DFT results

## In2Al8P5Sb5 in Cm, +4.5% uniaxial strain along [010], other dimensions held
PBE+D3 results
hole mass (harmonic mean over directions): 0.342 m_e